Simulation summary

When GaPd5P (space group P4/mmm) is calculated with DFT-PBEsol, the total magnetic moment per atom is 0.00 μB per atom.